Calculated properties

RhCoNi$_{4}$Al$_{6}$ (space group #25), neutral Co-on-Al antisite defect (next to 6 Al, 2 Co, 4 Ni and 2 Rh), cell size N$_{atoms}$ = 24 by r2SCAN+rVV10 -> density of states within about 0.4 eV of the Fermi level 0.457 states/eV per atom, spin polarisation near the Fermi level -12.88 %, largest spin moment on one atom 1.866 μB
La3AuN (space group #46) by r2SCAN+rVV10 -> absorption of a small sphere in water (400 to 700 nm) 27 μm²/μm³, absorption of a small sphere in water (700 to 1350 nm) 7.4 μm²/μm³
Pt$_{2}$AuSn$_{4}$ (space group #166), +1% (0001) biaxial strain by r²SCAN -> density of states within about 0.2 eV of the Fermi level 0.310 states/eV per atom, energy relative to the unstrained cell 2.572 meV/atom, mean in-plane stress, positive in tension 1.834 GPa
Cs6Br2ClF3 (space group C2/m) by r2SCAN+rVV10 shifted to the HSE06 gap -> onset of direct absorption at 1 per μm 5.87 eV, calculated onset above band gap 0.13 eV, onset of direct absorption at 10 per μm 6.56 eV, direct absorption at 589 nm 0.00 per μm, efficiency of an ideal solar cell 0.5 μm thick by direct absorption 0.0 %
MgMnCu$_{4}$In$_{2}$ (space group #123) by r²SCAN -> unscreened plasma energy of free electrons 6.45 eV, least unscreened plasma energy over polarisations 5.98 eV, lowest plasmon 12.72 eV, plasmonic quality −ε1/ε2 at 633 nm 0.13, sunlight absorbed by an opaque piece 35 %, daylight through a 10 nm film 24 %
HoGa$_{2}$ (space group #191) by r²SCAN -> mean interband ε2 from 800 to 2500 nm 9.6
CeEuN2 (space group R-3m) by r²SCAN -> colour CIELAB (L*) 63, colour CIELAB (a*) -3, colour CIELAB (b*) 5, colour CIELAB (C*) 5
PtSn/SiGe(110) by r²SCAN -> interface energy 0.39 J/m²